Crystal & Space group & Case & Theory & Work function [eV] \\
\hline
NiTi$_{2}$(111) slab & Fd$\bar{3}$m, No. 227 & 3 Ti termination above Ti & DFT (r2SCAN) & 3.96 \\